Cu$_{2}$CdSiTe$_{2}$S$_{2}$ (C2), hole carriers / HSE06 with spin–orbit coupling / 900 K Seebeck coefficient when doped to 1e+18 carriers per cubic centimeter: 665 μV/K / 900 K Seebeck coefficient when doped to 1e+19 carriers per cubic centimeter: 469 μV/K / 900 K Seebeck coefficient when doped to 1e+20 carriers per cubic centimeter: 288 μV/K / 900 K Seebeck coefficient when doped to 1e+21 carriers per cubic centimeter: 146 μV/K
double perovskite Ca$_{2}$MgTeO$_{6}$, n-type carriers / HSE06 with spin–orbit coupling / 900 K Seebeck coefficient when doped to 1e+18 carriers per cubic centimeter: -558 μV/K / 900 K Seebeck coefficient when doped to 1e+19 carriers per cubic centimeter: -361 μV/K / 900 K Seebeck coefficient when doped to 1e+20 carriers per cubic centimeter: -177 μV/K
NaCdVO$_{4}$ (Cmcm), hole carriers / r2SCAN with spin–orbit coupling / 900 K Seebeck coefficient when doped to 1e+18 carriers per cubic centimeter: 800 μV/K / 900 K Seebeck coefficient when doped to 1e+19 carriers per cubic centimeter: 602 μV/K / 900 K Seebeck coefficient when doped to 1e+20 carriers per cubic centimeter: 406 μV/K / 900 K Seebeck coefficient when doped to 1e+21 carriers per cubic centimeter: 221 μV/K
PdV$_{2}$O$_{6}$ (C2/c), n-type carriers / HSE06 with spin–orbit coupling / 900 K Seebeck coefficient when doped to 1e+18 carriers per cubic centimeter: -743 μV/K / 900 K Seebeck coefficient when doped to 1e+19 carriers per cubic centimeter: -545 μV/K / 900 K Seebeck coefficient when doped to 1e+20 carriers per cubic centimeter: -348 μV/K / 900 K Seebeck coefficient when doped to 1e+21 carriers per cubic centimeter: -162 μV/K
ordered Cd$_{0.8}$Zn$_{0.2}$S (R3m), n-type carriers / r2SCAN with spin–orbit coupling / 900 K Seebeck coefficient when doped to 1e+18 carriers per cubic centimeter: -412 μV/K / 900 K Seebeck coefficient when doped to 1e+19 carriers per cubic centimeter: -222 μV/K / 900 K Seebeck coefficient when doped to 1e+20 carriers per cubic centimeter: -81 μV/K
TeSeO (P21/m), holes / HSE06 with spin–orbit coupling / 900 K Seebeck coefficient when doped to 1e+18 carriers per cubic centimeter: 677 μV/K / 900 K Seebeck coefficient when doped to 1e+19 carriers per cubic centimeter: 480 μV/K / 900 K Seebeck coefficient when doped to 1e+20 carriers per cubic centimeter: 288 μV/K / 900 K Seebeck coefficient when doped to 1e+21 carriers per cubic centimeter: 138 μV/K
lead uranate (PbUO$_{4}$) (Pbcm), n-type carriers / r2SCAN with spin–orbit coupling (remark: The undoped crystal's own electrons and holes change the coefficient by 10 μV/K or more up to 10¹⁸ per cm³ at 900 K, and the second set's often at heavier doping and lower temperature too. Those values hang on the gap, and on giving electrons and holes the same relaxation time. r2SCAN usually makes a gap too narrow. HSE06 gives these bands a gap of 2.77 eV; The electrons are so heavy that they may hop rather than move in bands, which the calculation assumes) / 900 K Seebeck coefficient when doped to 1e+18 carriers per cubic centimeter: -296 μV/K / 900 K Seebeck coefficient when doped to 1e+19 carriers per cubic centimeter: -628 μV/K / 900 K Seebeck coefficient when doped to 1e+20 carriers per cubic centimeter: -437 μV/K / 900 K Seebeck coefficient when doped to 1e+21 carriers per cubic centimeter: -238 μV/K
SrCaMgAs$_{2}$ (Cmc2$_{1}$), n-type carriers / r2SCAN with spin–orbit coupling / 900 K Seebeck coefficient when doped to 1e+18 carriers per cubic centimeter: -548 μV/K / 900 K Seebeck coefficient when doped to 1e+19 carriers per cubic centimeter: -352 μV/K / 900 K Seebeck coefficient when doped to 1e+20 carriers per cubic centimeter: -174 μV/K / 900 K Seebeck coefficient when doped to 1e+21 carriers per cubic centimeter: -75 μV/K
AgPtF$_{5}$ (C2/c), hole carriers / HSE06 with spin–orbit coupling (remark: The holes are so heavy that they may hop rather than move in bands, which the calculation assumes) / 900 K Seebeck coefficient when doped to 1e+18 carriers per cubic centimeter: 816 μV/K / 900 K Seebeck coefficient when doped to 1e+19 carriers per cubic centimeter: 626 μV/K / 900 K Seebeck coefficient when doped to 1e+20 carriers per cubic centimeter: 428 μV/K / 900 K Seebeck coefficient when doped to 1e+21 carriers per cubic centimeter: 228 μV/K
Ca$_{2}$ZrSnO$_{6}$ (R3), hole carriers / r2SCAN with spin–orbit coupling (remark: The holes are so heavy that they may hop rather than move in bands, which the calculation assumes) / 900 K Seebeck coefficient when doped to 1e+18 carriers per cubic centimeter: 923 μV/K / 900 K Seebeck coefficient when doped to 1e+19 carriers per cubic centimeter: 725 μV/K / 900 K Seebeck coefficient when doped to 1e+20 carriers per cubic centimeter: 527 μV/K / 900 K Seebeck coefficient when doped to 1e+21 carriers per cubic centimeter: 329 μV/K
hexagonal barium diiodide, hole carriers / r2SCAN with spin–orbit coupling / 900 K Seebeck coefficient when doped to 1e+18 carriers per cubic centimeter: 731 μV/K / 900 K Seebeck coefficient when doped to 1e+19 carriers per cubic centimeter: 532 μV/K / 900 K Seebeck coefficient when doped to 1e+20 carriers per cubic centimeter: 335 μV/K / 900 K Seebeck coefficient when doped to 1e+21 carriers per cubic centimeter: 142 μV/K
Lu2MoO6 (C2/c), electrons / r2SCAN with spin–orbit coupling (remark: The electrons are so heavy that they may hop rather than move in bands, which the calculation assumes) / 900 K Seebeck coefficient when doped to 1e+18 carriers per cubic centimeter: -783 μV/K / 900 K Seebeck coefficient when doped to 1e+19 carriers per cubic centimeter: -585 μV/K / 900 K Seebeck coefficient when doped to 1e+20 carriers per cubic centimeter: -386 μV/K / 900 K Seebeck coefficient when doped to 1e+21 carriers per cubic centimeter: -188 μV/K
strontium cyanate (SrC$_{2}$O$_{2}$N$_{2}$) (R3c), hole carriers / r2SCAN with spin–orbit coupling / 900 K Seebeck coefficient when doped to 1e+18 carriers per cubic centimeter: 815 μV/K / 900 K Seebeck coefficient when doped to 1e+19 carriers per cubic centimeter: 617 μV/K / 900 K Seebeck coefficient when doped to 1e+20 carriers per cubic centimeter: 418 μV/K / 900 K Seebeck coefficient when doped to 1e+21 carriers per cubic centimeter: 217 μV/K
alpha-niobium(IV) oxide, hole carriers / HSE06 with spin–orbit coupling (remark: The holes are so heavy that they may hop rather than move in bands, which the calculation assumes) / 900 K Seebeck coefficient when doped to 1e+18 carriers per cubic centimeter: 718 μV/K / 900 K Seebeck coefficient when doped to 1e+19 carriers per cubic centimeter: 674 μV/K / 900 K Seebeck coefficient when doped to 1e+20 carriers per cubic centimeter: 478 μV/K / 900 K Seebeck coefficient when doped to 1e+21 carriers per cubic centimeter: 281 μV/K
GeTa$_{2}$O$_{6}$ (Cc), hole carriers / r2SCAN with spin–orbit coupling / 900 K Seebeck coefficient when doped to 1e+18 carriers per cubic centimeter: 757 μV/K / 900 K Seebeck coefficient when doped to 1e+19 carriers per cubic centimeter: 558 μV/K / 900 K Seebeck coefficient when doped to 1e+20 carriers per cubic centimeter: 360 μV/K / 900 K Seebeck coefficient when doped to 1e+21 carriers per cubic centimeter: 165 μV/K
Ba$_{2}$CdUO$_{6}$ (Fm$\bar{3}$m), hole carriers / HSE06 with spin–orbit coupling / 900 K Seebeck coefficient when doped to 1e+18 carriers per cubic centimeter: 780 μV/K / 900 K Seebeck coefficient when doped to 1e+19 carriers per cubic centimeter: 582 μV/K / 900 K Seebeck coefficient when doped to 1e+20 carriers per cubic centimeter: 384 μV/K / 900 K Seebeck coefficient when doped to 1e+21 carriers per cubic centimeter: 191 μV/K
YbCdSn (P$\bar{6}$2m), n-type carriers / r2SCAN with spin–orbit coupling (remark: The undoped crystal's own electrons and holes change the coefficient by 10 μV/K or more up to 10²⁰ per cm³ at 300 K, up to 10²¹ at 600 K and up to 10²¹ at 900 K, and the second set's often at heavier doping and lower temperature too. Those values hang on the overlap, and on giving electrons and holes the same relaxation time. r2SCAN can close a real gap) / 900 K Seebeck coefficient when doped to 1e+18 carriers per cubic centimeter: -100 μV/K / 900 K Seebeck coefficient when doped to 1e+19 carriers per cubic centimeter: -100 μV/K / 900 K Seebeck coefficient when doped to 1e+20 carriers per cubic centimeter: -99 μV/K / 900 K Seebeck coefficient when doped to 1e+21 carriers per cubic centimeter: -88 μV/K
B2 LiAg, n-type carriers / r2SCAN with spin–orbit coupling (remark: The undoped crystal's own electrons and holes change the coefficient by 10 μV/K or more up to 10²¹ per cm³ at 300 K, up to 10²¹ at 600 K and up to 10²¹ at 900 K, and the second set's often at heavier doping and lower temperature too. Those values hang on the overlap, and on giving electrons and holes the same relaxation time. r2SCAN can close a real gap. HSE06 gives these bands no gap) / 900 K Seebeck coefficient when doped to 1e+18 carriers per cubic centimeter: -9 μV/K / 900 K Seebeck coefficient when doped to 1e+19 carriers per cubic centimeter: -9 μV/K / 900 K Seebeck coefficient when doped to 1e+20 carriers per cubic centimeter: -9 μV/K / 900 K Seebeck coefficient when doped to 1e+21 carriers per cubic centimeter: -9 μV/K
LaAgF$_{4}$ (P4/mmm), n-type carriers / HSE06 with spin–orbit coupling / 900 K Seebeck coefficient when doped to 1e+18 carriers per cubic centimeter: -563 μV/K / 900 K Seebeck coefficient when doped to 1e+19 carriers per cubic centimeter: -366 μV/K / 900 K Seebeck coefficient when doped to 1e+20 carriers per cubic centimeter: -180 μV/K
NaBS$_{2}$O$_{8}$ (P2/c), n-type carriers / r2SCAN with spin–orbit coupling / 900 K Seebeck coefficient when doped to 1e+18 carriers per cubic centimeter: -569 μV/K / 900 K Seebeck coefficient when doped to 1e+19 carriers per cubic centimeter: -372 μV/K / 900 K Seebeck coefficient when doped to 1e+20 carriers per cubic centimeter: -185 μV/K
chalcopyrite cadmium germanium diarsenide, hole carriers / HSE06 with spin–orbit coupling / 900 K Seebeck coefficient when doped to 1e+18 carriers per cubic centimeter: 268 μV/K / 900 K Seebeck coefficient when doped to 1e+19 carriers per cubic centimeter: 385 μV/K / 900 K Seebeck coefficient when doped to 1e+20 carriers per cubic centimeter: 220 μV/K / 900 K Seebeck coefficient when doped to 1e+21 carriers per cubic centimeter: 100 μV/K
MgHg$_{2}$CdSe$_{4}$ (I$\bar{4}$2m), n-type carriers / r2SCAN with spin–orbit coupling (remark: The undoped crystal's own electrons and holes change the coefficient by 10 μV/K or more up to 10¹⁸ per cm³ at 900 K, and the second set's often at heavier doping and lower temperature too. Those values hang on the gap, and on giving electrons and holes the same relaxation time. r2SCAN usually makes a gap too narrow. HSE06 gives these bands a gap of 1.03 eV) / 900 K Seebeck coefficient when doped to 1e+18 carriers per cubic centimeter: -286 μV/K / 900 K Seebeck coefficient when doped to 1e+19 carriers per cubic centimeter: -159 μV/K
Ge8Se7S (P-1), holes / r2SCAN with spin–orbit coupling (remark: The undoped crystal's own electrons and holes change the coefficient by 10 μV/K or more up to 10¹⁸ per cm³ at 900 K, and the second set's often at heavier doping and lower temperature too. Those values hang on the gap, and on giving electrons and holes the same relaxation time. r2SCAN usually makes a gap too narrow. HSE06 gives these bands a gap of 1.39 eV) / 900 K Seebeck coefficient when doped to 1e+18 carriers per cubic centimeter: 555 μV/K / 900 K Seebeck coefficient when doped to 1e+19 carriers per cubic centimeter: 492 μV/K / 900 K Seebeck coefficient when doped to 1e+20 carriers per cubic centimeter: 298 μV/K / 900 K Seebeck coefficient when doped to 1e+21 carriers per cubic centimeter: 124 μV/K
BiInSe$_{3}$ (Cmc2$_{1}$), hole carriers / r2SCAN with spin–orbit coupling (remark: The undoped crystal's own electrons and holes change the coefficient by 10 μV/K or more up to 10¹⁸ per cm³ at 900 K, and the second set's often at heavier doping and lower temperature too. Those values hang on the gap, and on giving electrons and holes the same relaxation time. r2SCAN usually makes a gap too narrow. HSE06 gives these bands a gap of 1.15 eV) / 900 K Seebeck coefficient when doped to 1e+18 carriers per cubic centimeter: 564 μV/K / 900 K Seebeck coefficient when doped to 1e+19 carriers per cubic centimeter: 514 μV/K / 900 K Seebeck coefficient when doped to 1e+20 carriers per cubic centimeter: 321 μV/K / 900 K Seebeck coefficient when doped to 1e+21 carriers per cubic centimeter: 139 μV/K